Simulation summary

With r2SCAN+rVV10, we obtain for RbGdTe4 (#125) a Neel temperature of 2.9 K, a mean field temperature of 7.3 K, a Curie Weiss temperature of -16 K, a magnon bandwidth of 0.85 meV and a fastest magnon speed of 0.62 km/s. Calculations on a Sr2SnS4(100) slab (#40) (terminated by a half layer of Sr over S) with r2SCAN+rVV10 yield a surface energy of 0.59 J/m2. With r²SCAN, we obtain for Sc2Mg3Au2Zn (#115) a states at the Fermi level of 0.47 per eV per atom. With r²SCAN, we obtain for W6GeSi2 (#189) an energy of formation of 0.12 eV/atom. With HSE06+SOC, we obtain for holes in CaSb2O4 (C2/m) a highest power factor over relaxation time (300 K) of 6.8 ×10¹⁰ W/(m K² s), a highest power factor over relaxation time (600 K) of 16 ×10¹⁰ W/(m K² s) and a highest power factor over relaxation time (900 K) of 29 ×10¹⁰ W/(m K² s). With r2SCAN+rVV10, we obtain for Fm-3m Al(111) on P-3m1 ZrS2(0001) a shortest distance across of 2.49 Å and an interface dipole of -1.29 eV. Calculations on Nb12PtAu3 (#47) with r²SCAN yield a colour CIELAB (L*) of 84, a colour CIELAB (a*) of -1, a colour CIELAB (b*) of 0.00 and a colour CIELAB (C*) of 1. With r²SCAN, we obtain for MgCd3S4 (#160) (-3% (10-10) biaxial strain) an energy relative to the unstrained cell of 11.37 meV/atom and a mean in-plane stress, positive in tension of -2.438 GPa. With r²SCAN, we obtain for Ni3SiB (C2/m) a unscreened plasma energy of free electrons of 3.29 eV, a least unscreened plasma energy over polarisations of 2.52 eV, a lowest plasmon of 21.74 eV, a sunlight absorbed by an opaque piece of 45 %, a daylight through a 10 nm film of 25 % and a width of hyperbolic range of 0.00 eV. Calculations on Ni4Zn8In (I4/mmm) with r²SCAN yield an energy of formation of -0.15 eV/atom. With HSE, we obtain for Pb2SiGe3 (#8) a volume of 27.7 Å³/atom. Calculations on Tl3MnPu2Se6 (#12) with r2SCAN+rVV10 yield a field gradient Vzz (Mn) of 0.62 ×10²¹ V/m², a field gradient's asymmetry (Mn) of 0.53, a quadrupole coupling size (Mn) of 4.98 MHz and a highest NQR line (Mn) of 1.42 MHz. Calculations on a neutral F interstitial in HgZn3Te4 (Pmm2) (32-atom cell, from the pure elements) with r2SCAN+SOC (remark: doubtful: it includes the strain energy of another functional's geometry) yield a defect formation energy of -2.11 eV. Calculations on N_O–Ti_In in cubic In2O3 with r²SCAN yield a lowest energy found relative to the nearest pair (charge 0, 3.83 Å apart) of 0.14 eV, a lowest energy found relative to the nearest pair (charge 0, 4.03 Å apart) of 0.21 eV, a lowest energy found relative to the nearest pair (charge 0, 4.28 Å apart) of 0.23 eV, a lowest energy found relative to the nearest pair (charge 0, 4.3 Å apart) of 0.28 eV, a lowest energy found relative to the nearest pair (charge 0, 4.31 Å apart) of 0.14 eV and a lowest energy found relative to the nearest pair (charge 0, 4.34 Å apart) of 0.13 eV. With r2SCAN with HSE06 band edges, we obtain for a v_P center in luzonite-type InGa3P4 (#215) a transition level above valence band (+3/+1) of 0.03 eV, a transition level below conduction band (+3/+1) of 2.01 eV, a transition level above valence band (+1/0) of 1.00 eV, a transition level below conduction band (+1/0) of 1.04 eV, a transition level above valence band (0/-1) of 1.22 eV and a transition level below conduction band (0/-1) of 0.82 eV. Calculations on La2NiSnO6 (#148) with r2SCAN+U yield an electrons per atom (filled shells, La 5d) of 1.2, a band centre from the valence band top (filled shells, La 5d) of -2.95 eV, an electrons per atom (filled shells, La 4f) of 0.2, a band centre from the valence band top (filled shells, La 4f) of -2.18 eV, an electrons per atom (filled shells, Ni 3d) of 8.2 and a band centre from the valence band top (filled shells, Ni 3d) of -2.61 eV. Calculations on Ba2MnTeSe2 (#62) with r2SCAN+rVV10 yield an elastic constant (C11) of 61.2 GPa, an elastic constant (C12) of 31.0 GPa, an elastic constant (C13) of 25.2 GPa, an elastic constant (C22) of 67.6 GPa, an elastic constant (C23) of 23.8 GPa and an elastic constant (C33) of 66.2 GPa. With MS-PBEl, we obtain for Mo2CuAl9 (#149) a volume of 15.1 Å³/atom. Calculations on Mg4SnO5 (#79) with r²SCAN yield a volume of 11.5 Å³/atom. Calculations on TiIrCoGe (I-4m2) (-1% uniaxial strain along [001]) with HSE yield an energy relative to the unstrained cell of 1.182 meV/atom and a uniaxial stress, positive in tension of -1.435 GPa. Calculations on Ti6PtPd (Pm-3) with SCAN+rVV10 yield a density of states within about 0.2 eV of the Fermi level of 1.198 states/eV per atom. Calculations on Sc3In in contact with O-terminated diamond (110) with r²SCAN yield an interface energy of -5.63 J/m². Calculations on Na6UMo4O18 (P-1) with r²SCAN yield a nearest neighbours (Mo–O) of 1.73 Å, a nearest neighbours (U–O) of 1.81 Å and a nearest neighbours (Na–O) of 2.26 Å. Calculations on WCoB (#62) with r2SCAN+SOC (remark: The undoped crystal's own electrons and holes change the coefficient by 10 μV/K or more up to 10²¹ per cm³ at 300 K, up to 10²¹ at 600 K and up to 10²¹ at 900 K, and the second set's often at heavier doping and lower temperature too. Those values, of which some even have their sign reversed, hang on the overlap, and on giving electrons and holes the same relaxation time. r2SCAN can close a real gap. HSE06 gives these bands no gap) yield a undoped conductivity over relaxation time (c, 300 K) of 54 ×10¹⁸ per Ω m s, a undoped conductivity over relaxation time (c, 600 K) of 55 ×10¹⁸ per Ω m s and a undoped conductivity over relaxation time (c, 900 K) of 58 ×10¹⁸ per Ω m s. Calculations on SrCu2O2 (#141) ((001)-plane biaxial strain: +1.5%, cell clamped out of plane) with HSE yield a computed band gap of 3.33 eV. Experimentally, SrCu2O2 (I41/amd) has a band gap of 3.2 eV (p-type). With r²SCAN, we obtain for a MnCoB3(101) slab (#63) a surface energy of 1.77 J/m2. Calculations on Ca2GaSnN3 (#11) with HSE yield a computed least direct gap of 1.99 eV and a density of 4.81 g/cm³. Calculations on ZrNi2Pt (#123) with r²SCAN yield an interband ε2 (0.5 eV) of 4.6, an interband ε2 (0.75 eV) of 8.5, an interband ε2 (1 eV) of 17, an interband ε2 (1.25 eV) of 28, an interband ε2 (1.5 eV) of 44 and an interband ε2 (2 eV) of 45. With r2SCAN, against HSE06's band edges, we obtain for a H_i center in Ba3Sn2P4 (#14) a defect's donor level, below the conduction-band bottom of 0.24 eV, a defect's deepest level, from the nearer band edge of 0.24 eV, a defect's acceptor level, above the valence-band top of 1.13 eV and a formation energy of interstitial H⁺ at the valence-band top of 0.02 eV. Calculations on NiIr (#12) with r²SCAN yield a unscreened plasma energy of free electrons of 5.69 eV, a least unscreened plasma energy over polarisations of 3.93 eV, a plasmonic quality −ε1/ε2 at 633 nm of 0.76, a sunlight absorbed by an opaque piece of 23 %, a daylight through a 10 nm film of 12 % and a width of hyperbolic range of 0.00 eV. Calculations on SrAs2O6 (C2/m) (on the lattice of SrV2O6) with DSH yield a computed smallest direct gap of 5.468 eV. With r²SCAN, we obtain for NaGdHgF6 (#143) a Curie Weiss temperature of -1.1 K.